Compound	Symmetry	Functional	Result
ScZr$_2$Au$_3$Al$_3$	Amm2, #38	r2SCAN-L	unit cell volume 334.3 Å³; number of formula units Z 2
Ca$_3$Mg$_7$Ga$_4$	C2/m, #12	r²SCAN	unit cell volume (28 atoms) 652.4 Å³